Computed values

We ran r²SCAN on the (210) surface of Fe8Co [I4/mmm] and found that its electron work function is 4.24 eV.

We ran r2SCAN+rVV10 on LiZn3InS5 [P1] and found that its shear modulus G is 27 GPa and its modulus of elasticity is 71 GPa.

When Fr$_2$CoMnS$_4$ [Fddd] is calculated with r2SCAN+rVV10, the avg. Bader charge (Fr) is 0.84 e, the avg. Bader charge (Co) is 0.88 e, the avg. Bader charge (Mn) is 1.15 e and the avg. Bader charge (S) is -0.93 e.

We ran r²SCAN on Dy$_3$CuSiSe$_7$ [P6$_3$] (remark: signs depend on the cell's orientation) and found that its piezo constant e14 is -0.08 C/m2, its piezo constant e15 is -0.33 C/m2, its piezo constant e31 is -0.38 C/m2 and its piezo constant e33 is 1.57 C/m2.

We ran r²SCAN on NiIrAs$_6$ [C2/m] and found that its electron occupation of the 3d subshell per nickel atom is 8.8, its occupied Ni 3d band center relative to the Fermi level is -3.09 eV, its electron occupation of the 5d subshell per iridium atom is 7.9, its occupied Ir 5d band center relative to the Fermi level is -3.89 eV, its electron occupation of the 4s subshell per arsenic atom is 1.7 and its occupied As 4s band center relative to the Fermi level is -11.74 eV.

We ran r2SCAN+rVV10 with HSE06 band edges on hexagonal WSe$_2$(0001) with a cubic CaO(100) overlayer and found that its valence-band edge of CaO above that of WSe$_2$ is -0.253 eV and its conduction-band edge of CaO above that of WSe$_2$ is 3.64 eV.

We ran r2SCAN shifted to the HSE06 gap on Ag$_3$Mg$_2$RuO$_6$ [C2/m] and found that its computed absorption onset relative to the band gap is 0.25 eV, its E$_{onset}$ (direct absorption, α = 10/μm) is 2.32 eV, its α$_{dir}$(589 nm) is 0.66 per μm and its ideal solar conversion efficiency of a 0.5 micron thick PV cell without phonon-assisted absorption is 18.3 %.

We ran r²SCAN on Sc$_3$Ni$_3$Al [Cmcm] and found that its net magnetization is 0.00 μB/atom.

When Hg$_5$ZnS$_2$Te$_4$ [P3m1] is calculated with AM05, the computed band gap E$_g$ is 0.00 eV.

When Au$_7$GaSn$_2$Sb$_2$ [I4/mmm] is calculated with r²SCAN, the Au-5d N(E$_F$) per eV per Au atom is 0.12, the Ga-4s N(E$_F$) per eV per Ga atom is 0.17, the Ga-4p N(E$_F$) per eV per Ga atom is 0.49, the Sn-5s N(E$_F$) per eV per Sn atom is 0.071, the Sn-5p N(E$_F$) per eV per Sn atom is 0.49 and the Sb-5s N(E$_F$) per eV per Sb atom is 0.034.

When an O-on-C substitution (O$_{\mathrm{C}}$) in Sc$_5$C [R-3m] (1 in 4) is calculated with r²SCAN, the unit-cell parameter a is 3.282 angstrom, the cell length c is 40.73 angstrom, the doped-site bond distance d$_{avg}$, averaged over the 6 nearest neighbours is 2.279 angstrom and the per-atom volume change ΔV/V$_0$ is -2.186 %.

When orthorhombic SrNbO$_3$(010) on top of orthorhombic SrZrO$_3$(010) is calculated with r2SCAN+rVV10, the shortest interatomic distance across the interface is 2.03 angstrom and the interfacial dipole energy is 1.45 eV.

We ran r²SCAN on La$_3$TaO$_7$ [P-1] and found that its electron Fröhlich coupling constant is 4.11, its electron polaron binding energy is 287 meV and its average LO phonon energy is 65 meV.

When a pair made of a La-on-Zr substitution and a Sc-on-Hf substitution (La$_{\mathrm{Zr}}$–Sc$_{\mathrm{Hf}}$) in ordered Hf$_{0.5}$Zr$_{0.5}$O$_2$ [Pc] (an ordered alloy) is calculated with HSE06 (remark: shallow levels aren't counted), the most negative thermodynamically stable charge state is -2 e.

When electrons in potassium orthotungstate [C2/m] is calculated with HSE06 + spin-orbit coupling, the peak thermoelectric power factor per relaxation time at 300 K is 3.4 ×10¹⁰ W/(m K² s), the peak thermoelectric power factor per relaxation time at 600 K is 9.4 ×10¹⁰ W/(m K² s) and the peak thermoelectric power factor per relaxation time at 900 K is 15 ×10¹⁰ W/(m K² s).

When orthorhombic stannous selenide [Pnma] is calculated with HSE06 + spin-orbit coupling, the S (undoped, 600 K) is -252 uV/K and the S (undoped, 900 K) is -238 uV/K.

When Li2MgCdSb2 [P-4m2] is calculated with r²SCAN, the direction-averaged lattice contribution to the thermal conductivity at 300 K is 3.625 W/(m·K), the in-plane (⊥ c) lattice thermal conductivity at 300 K is 3.977 W/(m·K), the c-axis lattice thermal conductivity at 300 K is 2.923 W/(m·K) and the average lattice thermal conductivity of the isotopically pure crystal at 300 K is 3.682 W/(m·K).

When a random alloy of NbAs0.733P0.267 [I41md] is calculated with r²SCAN, the heat of formation is -0.87 eV per atom.

When Nd$_5$CuBi$_3$ [P6$_3$/mcm] is calculated with r2SCAN+rVV10 (remark: 4f moments left out), the volume scaling exponent of the magnetic moment is 4.14 and the bulk modulus (K) is 62.5 GPa.

We ran r²SCAN on Si on Al's site next to a vacancy of Al in zinc-blende AlAs [F-43m] (remark: Si_Al–v_Al can rearrange into a lower defect) and found that its lowest energy found relative to the nearest-neighbour configuration for defects 5.68 Å apart in charge state -2 is 0.32 eV.

We ran LDA on a neutral Y interstitial (Y$_{\mathrm{i}}$) in CaYSc$_2$Se$_4$ [P2/m] (32-atom cell) and found that its N(E) within ~0.4 eV of E$_F$ is 0.550 states/eV per atom.

We ran r2SCAN+U on Ti$_4$V(PO$_4$)$_6$ [R-3] and found that its computed band gap E$_g$ is 1.31 eV.

When SrNa$_2$SiTe$_4$ [I222] is calculated with PET-MAD-S 1.6 (machine-learned potential), the heat of formation is -0.99 eV per atom.

We ran r²SCAN on DyWO4Br [P-1] and found that its bulk modulus B is 54 GPa.